Calculated properties

[SevenNet-l3i5 (machine-learned potential)] LiGaOTe (space group P3m1): volume of the conventional unit cell = 79.47 Å³, number of atoms in the cell = 4
[r2SCAN] silver monoxide (space group P42/mmc): conventional cell volume = 58.08 Å³, number of formula units Z = 2
[PET-OMat-S (machine-learned potential)] YRuCu (space group Imma): unit cell volume (12 atoms) = 206.5 Å³
[vdW-DF-cx] AgAuCl2 (space group Pccm): conventional cell volume = 193.8 Å³, number of atoms in the cell = 8